Computed values

Sc3CuS (space group Cmcm) / r2SCAN meta-GGA / ⟨q_Bader⟩(Sc) 1.37 e / ⟨q_Bader⟩(Cu) -2.32 e / ⟨q_Bader⟩(S) -1.80 e
Sr4P2O (001) covered by Gd2BiO2 (001) / r²SCAN+rVV10 with HSE06 band edges (remark: this method failed a lab check: a barrier's change between two metals on one substrate; 4f levels left out) / barrier height ΦBn 1.23 eV / barrier height ΦBp 0.68 eV
α-platinum(IV) oxide (space group P-3m1, no. 164) / r²SCAN+SOC / Seebeck coefficient along a at zero doping and T = 900 K -360 μV K⁻¹ / thermopower S (undoped, c direction, 900 K) -792 μV K⁻¹
scandium sesquiselenide (space group Fddd, no. 70), Si(Se) (site 1 of 2), 1 out of 24 / r2SCAN meta-GGA / net magnetic moment of the simulation cell (spin only) 2 μB / maximum spin magnetic moment on a single atom 0.406 μB
Y3Ru3Zn8 (space group Immm, no. 71) / r2SCAN meta-GGA / C11 166 GPa / C12 70.9 GPa / C13 81.0 GPa / C22 144 GPa / C23 78.1 GPa / C33 154 GPa
TiP2 (space group Pnma) / r2SCAN meta-GGA / elastic compliance S11 at 0 K 4.52 1/TPa / elastic compliance S22 at 0 K 4.22 1/TPa / elastic compliance S33 at 0 K 3.66 1/TPa / elastic compliance S12 at 0 K -0.79 1/TPa / elastic compliance S13 at 0 K -0.89 1/TPa / elastic compliance S23 at 0 K -0.73 1/TPa
Ba5Sr2Mg (space group Pmc21, no. 26) / r2SCAN meta-GGA / density of states at the Fermi energy 0.91 per eV per atom
V6Mo5Ni (space group Immm, no. 71) / r2SCAN meta-GGA / ε1 at 633 nm -8.1 / imaginary relative permittivity (2nk) at 633 nm 31
1T-HfS2 (space group P-3m1), at 4 GPa / optB88-vdW / lowest optical phonon frequency at Γ (imaginary shown as negative) 161.3 1/cm
VSe2H, sheet / DFT (PBEsol) / EA 4.3 eV
MgV3O6 (space group P1) / r²SCAN+U / m* of holes at 32° from the normal to (001) 2.1 m0 / hole eff. mass (24° from a) 9.5 m0 / effective hole mass along a direction tilted 35° from the c axis 13 m0
Hg3O(NO3)N (space group P3m1, no. 156) / r²SCAN+D4 / cell volume per atom 15 Å³ per atom
RbK2NaIn4O8(10-116) slab (space group R-3m, no. 166) / the study of adsorption in HSE06 (starting from r²SCAN's structures) / HSE06 adsorption energy of CO -0.79 eV
Mg3Sc4Al(110) slab (space group P4/mmm, no. 123), film thickness 4.9 Å / r2SCAN meta-GGA / work function φ 3.7 eV
Sc2SeO6 (space group P321, no. 150) / r2SCAN meta-GGA / one-dimensional rms displacement of Sc atoms at 0 K 0.041 Å / one-dimensional rms displacement of Se atoms at 0 K 0.032 Å / one-dimensional rms displacement of O atoms at 0 K 0.054 Å
Au2(SeO3)2(SeO4) (space group Cmc21, no. 36), Co(Au) / HSE06 hybrid DFT (remark: further charges may be stable) / acceptor ionization energy (0/-) 1.97 eV / charge-state transition level (0/-) under the CBM 0.70 eV